Computed values

Li2O (lithium oxide) (space group P42/mnm, #136); r2SCAN; upper limit of the phonon spectrum: 780 1/cm; zone-center wavenumber ν_LO of the highest longitudinal mode: 780 1/cm; average phonon frequency: 429 1/cm; θ_D (from mean phonon frequency): 823 K; largest gap in the phonon spectrum: 0 1/cm; phonon zero-point energy E_ZP: 79.8 meV per atom
Au2LaF8 (space group I422, #97); r2SCAN (remark: has imaginary modes; may be too low, without LO-TO splitting); upper limit of the phonon spectrum: 563 1/cm